Simulation summary

MgSc2Ge2 (space group P4/mbm); SevenNet-l3i5 (machine-learned potential); unit-cell volume: 195.3 Å³; number of atoms in the cell: 10
W2AgGdO8 (space group No. 12); r²SCAN; conventional cell volume (Z = 4): 622.1 Å³; volume per atom: 12.96 Å³
GaInTeSe (space group No. 187); r²SCAN; volume of the conventional unit cell: 250.6 Å³; number of formula units Z: 2; volume per atom: 31.33 Å³
Sn2Ir (space group No. 225); PET-MAD-S 1.6 (machine-learned potential); unit cell volume: 258.8 Å³; number of atoms in the cell: 12
spinel Al2ZnS4; r²SCAN+rVV10; unit cell volume: 995.7 Å³; number of formula units Z: 8
CuNi3Hf4 (space group No. 6); PBEsol; unit-cell volume (8 atoms): 127.5 Å³
Ni2RhRu7 (space group No. 156); r²SCAN; unit-cell volume: 130.2 Å³; number of atoms in the cell: 10; volume per atom: 13.02 Å³
Co2Ru2WTa (space group No. 44); PBEsol; unit cell volume (12 atoms): 160.7 Å³
GaCu2BO4 (space group No. 82); r²SCAN; unit cell volume (16 atoms): 156.2 Å³
NbW2CoAl2 (space group Pmma); PBEsol; cell volume (Z = 2): 174.4 Å³
GaInAs2 (space group No. 8); PBEsol; unit cell volume: 405.4 Å³; number of atoms in the cell: 16; volume per atom: 25.34 Å³
FeCsF6 (space group No. 166); PBEsol+U; volume of the conventional unit cell (hexagonal axes, 24 atoms): 409.5 Å³; volume per atom: 17.06 Å³
HfMnLiS4 (space group No. 74); r²SCAN; cell volume V (Z = 4): 561.7 Å³
MnY2Se2S2 (space group No. 74); PET-OMat-S (machine-learned potential); unit cell volume: 727.4 Å³; number of formula units Z: 4; volume per atom: 25.98 Å³
NbWS2Se2 (space group P3m1); PBE+D3(BJ); cell volume: 230.3 Å³; number of atoms in the cell: 12
Ga2AsBi (space group No. 122); PBEsol; volume of the unit cell: 428.4 Å³; number of atoms in the cell: 16; volume per atom: 26.77 Å³
Mn5Na2Cl12 (space group No. 6); r²SCAN+U+rVV10; cell volume V: 468.9 Å³; number of atoms in the cell: 19
Ag2MgSiSe2S2 (space group No. 7); PBEsol; conventional cell volume (Z = 2): 361.7 Å³
stannite-type SnZnCu2S4; r²SCAN; volume of the unit cell (Z = 2): 316.8 Å³
BiCdMn (space group No. 129); r²SCAN; volume of the unit cell (Z = 2): 142.6 Å³
Ti2SiC (space group No. 123); MS1; cell volume (4 atoms): 53.44 Å³
TaTlF6 (space group No. 225); SevenNet-l3i5 (machine-learned potential); unit cell volume: 841.7 Å³; number of formula units Z: 4
InAsSe3 (space group No. 36); r²SCAN+rVV10; volume of the conventional unit cell (20 atoms): 493.8 Å³
La2ZnSnBi3 (space group P-4m2); r²SCAN+rVV10; volume of the conventional unit cell: 208.8 Å³; number of atoms in the cell: 7